cubic BeTe (beryllium telluride) [F-43m, no. 216]; a thermal average over PBEsol's bands (fitted to HSE06's, with spin-orbit coupling); HSE06 hole conductivity mass m*_cond: 0.370 m_e
Y2TeSe2 [Immm]; a thermal average over PBEsol's bands (fitted to HSE06's, with spin-orbit coupling); HSE06 hole conductivity mass m*_cond: 0.408 m_e